Calculated properties

Task: estimate the r²SCAN result for NaAg2AlBr6 in Fm-3m.
Answer: unit cell volume 1121 Å³ and number of atoms in the cell 40

Task: estimate the MACE-MPA-0 (machine-learned potential) result for Li3MoO3F3 in R3.
Answer: unit cell volume (hexagonal axes) 330.4 Å³ and number of formula units Z 3

Task: estimate the B3LYP result for Sc8Si3C3 in C2.
Answer: volume of the unit cell 499.7 Å³ and number of formula units Z 2

Task: estimate the GGA-PBE result for PdCuAl₄ in P4/mmm.
Answer: unit cell volume (6 atoms) 102.5 Å³

Q: What does SevenNet-0 (machine-learned potential) give for HfIrAu in Cmcm?
A: The unit-cell volume is 215.6 Å³ and the number of formula units Z is 4.

Q: What does GGA-PBEsol give for VMn2Cd in Cmmm (remark: doubtful)?
A: The cell volume V is 109.2 Å³ and the number of formula units Z is 2.

Task: estimate the r²SCAN result for CoNiGe in P63/mmc.
Answer: cell volume (6 atoms) 69.06 Å³

Q: What does PET-MAD-S 1.6 (machine-learned potential) give for PtPd2Te6 in R-3?
A: The volume of the conventional unit cell (hexagonal axes) is 693.6 Å³ and the number of atoms in the cell is 27.

Q: What does DFT-LDA give for Hf₂WTaO₈ in Cmmm?
A: The volume of the unit cell (24 atoms) is 281.6 Å³.

Q: What does r²SCAN give for La5Rh3 in P-1?
A: The conventional cell volume (16 atoms) is 457.4 Å³ and the volume per atom is 28.59 Å³.

Task: estimate the DFT-LDA result for Cu₂MoSe₄ in I4̄2m.
Answer: volume of the unit cell 302.7 Å³ and number of formula units Z 2

Q: What does r²SCAN give for Ta₆Nb₅Pt in Immm?
A: The unit cell volume is 423.6 Å³ and the number of atoms in the cell is 24.

Q: What does rev-vdW-DF2 give for Pb3Ge7 in R3m?
A: The cell volume V (hexagonal axes, Z = 3) is 893.0 Å³ and the volume per atom is 29.77 Å³.

Q: What does r²SCAN give for Mg₂Cd₄S₄TeSe in Cm?
A: The unit cell volume is 638.7 Å³ and the number of formula units Z is 2.

Q: What does r²SCAN give for Sc₂SnS₅ in C2/m?
A: The cell volume is 367.7 Å³ and the number of formula units Z is 2.

Q: What does GGA-PBEsol give for LiFeSn in P4/nmm?
A: The unit cell volume (Z = 2) is 97.86 Å³.